Computed values

## In$_{6}$WO$_{12}$ (R-3, #148)
r2SCAN+rVV10 results
calculated minimum direct energy gap: 2.75 eV

## Fr$_{2}$Hg$_{3}$Sn$_{2}$S$_{8}$ (P-1, #2)
r2SCAN+rVV10 results
calculated minimum direct energy gap: 2.05 eV
calculated electronic band gap E$_{g}$ with SOC included: 1.99 eV
calculated minimum direct band gap with spin-orbit coupling: 2.05 eV

## Hf$_{3}$Pt$_{4}$Bi$_{4}$ (I-42m, #121)
HSE06 results
calculated minimum direct energy gap: 0.74 eV
calculated electronic band gap E$_{g}$ with SOC included: 0.47 eV
calculated minimum direct band gap with spin-orbit coupling: 0.61 eV

## In$_{2}$TeS$_{2}$ (I4$_{1}$md, #109)
HSEsol results
calculated minimum direct energy gap: 2.51 eV
theoretical density: 4.50 g/cm3
energy relative to competing phases: 22 meV/atom

## K2AcIO6 (Fm-3m)
HSE06 results
calculated minimum direct energy gap: 4.58 eV
calculated electronic band gap E$_{g}$ with SOC included: 4.57 eV
calculated minimum direct band gap with spin-orbit coupling: 4.60 eV

## BaCu$_{2}$O$_{2}$ (I4$_{1}$/amd, #141)
HSE06 results
calculated minimum direct energy gap: 2.58 eV
calculated electronic band gap E$_{g}$ with SOC included: 2.55 eV

## zinc blende InAs, r2SCAN+rVV10 optimized structure
QSGW results
calculated minimum direct energy gap: 0.54 eV
lab value: band gap 0.35 eV (298 K)

## FeSe$_{4}$O$_{10}$ (Pnc2, #30)
HSE06 results
calculated minimum direct energy gap: 0.54 eV

## MnV$_{4}$Se$_{8}$ (F-43m, #216)
HSE06 results
calculated minimum direct energy gap: 1.11 eV

## Cs$_{3}$CaMg$_{2}$Br$_{9}$ (P-3m1, #164)
HSE06 results
calculated minimum direct energy gap: 4.90 eV
calculated electronic band gap E$_{g}$ with SOC included: 4.63 eV
calculated minimum direct band gap with spin-orbit coupling: 4.83 eV

## Ag2CdGeTe4 (I-4)
HSE06 results
calculated minimum direct energy gap: 0.79 eV

## Ba$_{4}$CaGd$_{3}$Y$_{4}$O$_{15}$ (Pm, #6)
HSE06 results
calculated minimum direct energy gap: 2.59 eV

## RbNiIO$_{6}$ (P312, #149)
HSE06 results
calculated minimum direct energy gap: 3.27 eV
calculated electronic band gap E$_{g}$ with SOC included: 3.23 eV
calculated minimum direct band gap with spin-orbit coupling: 3.23 eV

## LiTlRu$_{2}$O$_{8}$ (R-3, #148)
HSE06 results
calculated minimum direct energy gap: 1.06 eV

## AgAsSe$_{2}$ (R-3m, #166), r²SCAN-relaxed geometry
GLLB-SC results
calculated minimum direct energy gap: 0.92 eV
lab value: AgAsSe2 (rocksalt (B1), Fm-3m): band gap 0.9 eV

## C$_{5}$H$_{8}$N$_{4}$O$_{2}$ (Pca2$_{1}$, #29)
HSE06 results
calculated minimum direct energy gap: 6.40 eV
calculated electronic band gap E$_{g}$ with SOC included: 6.40 eV

## CsBaVSe$_{4}$ (P2$_{1}$/m, #11)
HSE06 results
calculated minimum direct energy gap: 2.03 eV
calculated electronic band gap E$_{g}$ with SOC included: 1.89 eV

## Li$_{2}$AuNpO$_{6}$ (C2/m, #12)
HSE06 results
calculated minimum direct energy gap: 2.15 eV
calculated electronic band gap E$_{g}$ with SOC included: 2.05 eV
calculated minimum direct band gap with spin-orbit coupling: 2.07 eV

## BaHo$_{2}$ZnO$_{5}$ (Pnma, #62)
PBE0 results
remark: 4f levels left out
calculated minimum direct energy gap: 5.44 eV

## SrMgSi (P6$_{3}$/mmc, #194)
HSE06 results
calculated minimum direct energy gap: 0.81 eV
calculated electronic band gap E$_{g}$ with SOC included: 0.27 eV

## C$_{2}$H$_{5}$N$_{9}$O (P2$_{1}$/c, #14)
HSE06 results
calculated minimum direct energy gap: 5.20 eV
calculated electronic band gap E$_{g}$ with SOC included: 5.16 eV

## Cs$_{4}$Na$_{2}$BiAs (P-6m2, #187)
HSE06 results
calculated minimum direct energy gap: 0.68 eV
calculated electronic band gap E$_{g}$ with SOC included: 0.24 eV
calculated minimum direct band gap with spin-orbit coupling: 0.24 eV

## LiMnFeO4 (Imma)
HSE06 results
calculated minimum direct energy gap: 3.14 eV

## Fr$_{2}$PuSe$_{3}$ (C2/m, #12)
r2SCAN+rVV10 results
calculated minimum direct energy gap: 0.42 eV

## Cs2CdZnCl6 (Fm-3m)
HSE06 results
calculated minimum direct energy gap: 3.13 eV
calculated electronic band gap E$_{g}$ with SOC included: 3.12 eV

## Ga13Sb12Se13 (P3)
HSE06 results
calculated minimum direct energy gap: 1.07 eV
calculated electronic band gap E$_{g}$ with SOC included: 0.76 eV

## Hg$_{3}$AsS$_{4}$Br (P6$_{3}$mc, #186)
B3LYP results
remark: it relaxed far from the starting structure
calculated minimum direct energy gap: 2.83 eV

## RbLiNp$_{2}$Te$_{4}$ (Cmcm, #63)
r2SCAN+rVV10 results
calculated minimum direct energy gap: 0.58 eV

## C$_{14}$H$_{8}$O$_{3}$ (C2/c, #15)
HSE06 results
calculated minimum direct energy gap: 2.86 eV
calculated electronic band gap E$_{g}$ with SOC included: 2.82 eV

## CsIn(HPO$_{4}$)$_{2}$ (P-1, #2)
HSE06 results
calculated minimum direct energy gap: 6.10 eV
calculated electronic band gap E$_{g}$ with SOC included: 6.09 eV

## Rb$_{3}$Pu$_{2}$ZrSe$_{6}$ (C2/m, #12)
HSE06 results
calculated minimum direct energy gap: 0.26 eV

## Cu$_{2}$Al$_{2}$Te$_{3}$S (C2, #5)
r2SCAN+rVV10 results
calculated minimum direct energy gap: 1.41 eV